Computed values

crystal & symmetry & theory & resistivity rise at 300 K [% per K] & resistivity at 77 K [μΩ cm] & resistivity of 8nm wire along best of three axes at 300 K [μΩ cm] & current weighted mean free path at 300 K [nm] & Drude lifetime at 300 K [fs] & electronic thermal conductivity by Wiedemann Franz at 300 K [W/(m K)] \\
\hline
CaGaSn & P6$_3$/mmc & DFT-r2SCAN & 0.35 & 8.3 & 100 & 24 & 39 & 16 \\
LaAl & Cmcm & DFT-r2SCAN & 0.35 & 8.7 & 52 & 7.9 & 17 & 16 \\